Calculated properties

CdMgO8Pu2 [Cmmm] by r²SCAN+U -> cell volume 314.4 Å³, number of formula units Z 2, volume per atom 13.10 Å³
Li3Mn2NiP3 [P4/nmm] by DFT (r2SCAN) -> cell volume 277.6 Å³, number of atoms in the cell 18
Ta3Te4Se2 [C2/m] by r²SCAN+rVV10 -> cell volume 456.7 Å³, number of atoms in the cell 18
O2Ti3 [R-3m] by DFT (r2SCAN) -> cell volume (hexagonal axes) 168.5 Å³, number of atoms in the cell 15
La2AsSb [R-3m] by PET-MAD-S 1.6 (machine-learned potential) -> cell volume (hexagonal axes, 12 atoms) 384.8 Å³, volume per atom 32.07 Å³
AgB2CNiY [I-4m2] by SevenNet-l3i5 (machine-learned potential) -> cell volume (12 atoms) 149.3 Å³
CdHg3STe4Zn [Cm] by HISS+SOC -> cell volume (20 atoms) 622.7 Å³
GaLa3 [Pm-3m] by DFT-PBE -> cell volume 121.5 Å³, number of formula units Z 1
Co3Cu4Nb3 [P3m1] by PET-OMat-S (machine-learned potential) -> cell volume (Z = 1) 138.6 Å³, volume per atom 13.86 Å³
Au2P2Si [Cmcm] by MACE-MPA-0 (machine-learned potential) -> cell volume 398.0 Å³, number of formula units Z 4, volume per atom 19.90 Å³
Al2BCu4InS8 [C2] by DFT (r2SCAN) -> cell volume (32 atoms) 572.0 Å³
TiMoCo4 [F-43m] by DFT-PBEsol -> cell volume 281.0 Å³, number of atoms in the cell 24, volume per atom 11.71 Å³